According to r2SCAN+U, KMo$_{3}$O$_{6}$(PO$_{4}$)$_{2}$ (space group P2$_{1}$/m) has a T$_{CW}$ of -2.2 K. At the r2SCAN+rVV10 level, CdMnAl$_{4}$Se$_{8}$ (space group P$\bar{4}$) shows a T$_{CW}$ of -15 K. At the r2SCAN+U level, RbCr$_{3}$O$_{8}$ (space group C2/m) shows a T$_{CW}$ of -12 K. According to r2SCAN+U, Sr$_{2}$CoO$_{4}$ (space group Cmce) has a T$_{CW}$ of 288 K. At the r²SCAN level, NiAlCrO$_{4}$ (space group P4$_{1}$) shows a T$_{CW}$ of -224 K and an energy width of the spin-wave spectrum of 70 meV. At the r²SCAN level, YFe$_{2}$SiP (space group I4mm) (remark: With all its spins parallel, the crystal lies 16 meV per spin above this order in r2SCAN, which is far less than in the model. So its spins don't follow the model, and none of these values can be relied on) shows a T$_{CW}$ of -312 K. According to r²SCAN, Bi$_{4}$MnS$_{7}$ (space group C2/m) has a T$_{CW}$ of -72 K. At the r²SCAN level, Ra$_{3}$Nb$_{2}$VO$_{9}$ (space group P$\bar{3}$m1) shows a T$_{CW}$ of -283 K.